{"compound": "orthorhombic CrVO4", "system": "start: r²SCAN", "method": "spin-polarised G0W0 from r2SCAN (with PBEsol+U's spin-orbit coupling added)", "spin–orbit-corrected G₀W₀(r²SCAN) bandgap [eV]": 3.19, "exchange splitting of the conduction band edge from G0W0 on top of r2SCAN including spin-orbit coupling [eV]": 0.00, "E(lowest empty d) − E_CBM (G₀W₀/r²SCAN + SOC) [eV]": 0.00}
{"compound": "trigonal Ni3O(OH)4", "space_group": "P-3m1, no. 164", "system": "start: r²SCAN", "method": "spin-polarised G0W0 from r2SCAN (with r2SCAN+U's spin-orbit coupling added)", "spin–orbit-corrected G₀W₀(r²SCAN) bandgap [eV]": 4.24, "exchange splitting of the conduction band edge from G0W0 on top of r2SCAN including spin-orbit coupling [eV]": 0.00, "E(lowest empty d) − E_CBM (G₀W₀/r²SCAN + SOC) [eV]": 1.00}
{"compound": "orthorhombic VO", "space_group": "Pmmn, no. 59", "system": "start: r²SCAN", "method": "spin-polarised G0W0 from r2SCAN (with PBEsol+U's spin-orbit coupling added)", "spin–orbit-corrected G₀W₀(r²SCAN) bandgap [eV]": 2.34, "exchange splitting of the conduction band edge from G0W0 on top of r2SCAN including spin-orbit coupling [eV]": 0.00, "E(lowest empty d) − E_CBM (G₀W₀/r²SCAN + SOC) [eV]": 0.12}